Computed values

compound; space group; case; method; remark; result
AlMnTi; Amm2; -; DFT-r2SCAN; -; "average Bader volume of Ti 12.4 Å^3; average Bader volume of Mn 18.2 Å^3; average Bader volume of Al 14.9 Å^3"
Fe2Mn3; P4/mmm; -; DFT (LDA); -; "electronic density of states near the Fermi level (within about 0.2 eV) 1.337 states/eV per atom; spin polarization around the Fermi energy 53.49 %; maximum local spin moment 1.668 μ_B"
MnRh2IrO8; Cmmm; -; r2SCAN+U; -; "ε2 at 3 eV excluding the intraband (Drude) term 7.2; ε2 at 5 eV excluding the intraband (Drude) term 7.0"
GeS3Sn; P21/c; iron incorporated on the germanium sublattice; r2SCAN+rVV10 with HSE06 band edges; further charges may be stable; "number of unpaired electrons (q = -1) 5; number of unpaired electrons (q = -2) 4"
ScSnTi; P4/nmm; -; DFT-r2SCAN; -; heat of formation -0.59 eV/atom
La2Pt3GeSi4; P-4m2; -; DFT-r2SCAN; -; "Drude plasma frequency 3.85 eV; root-mean-square Fermi velocity 5.67 ×10⁵ m/s; figure of merit ρ0λ 20.3 ×10⁻¹⁶ Ω m²; lowest plasma frequency ωp 2.53 eV; highest plasma frequency ωp in any direction 4.37 eV; product of bulk resistivity and mean free path (ρ0λ) along the optimal axis 16.5 ×10⁻¹⁶ Ω m²"
Ca3In2Sn; Cmmm; -; DFT-PBEsol; -; "Drude plasma energy ħω_p averaged over directions 4.231 eV; (ρλ)_avg over directions 22.70 10⁻¹⁶ Ω m²"
Cu4GePbS4Se2; Cm; -; DFT-HSE06; doubtful: it includes the strain energy of another functional's geometry; heat of formation -0.33 eV/atom
Ni2Ta9S6; P-62m; dilute Si solute; DFT-r2SCAN; "it replaces Ni; with a chemical potential of -0.58 eV for the replaced atom"; solution enthalpy referenced to the pure solute element -1.13 eV
MgSb2Zr; Imm2; -; r2SCAN+rVV10; -; "Zr quadrupolar coupling constant CQ (absolute value) 21.8 MHz; highest nuclear quadrupole resonance frequency of zirconium 6.32 MHz"
Mn2NiPd5; I4/mmm; -; DFT-r2SCAN; -; magnetic moment per atom 1.31 μB per atom
Cd2SeTe; P-4m2; cadmium vacancy; r2SCAN+rVV10 with HSE06 band edges; further charges may be stable; emission linewidth at room temperature for hole capture by the -1 charge state 0.22 eV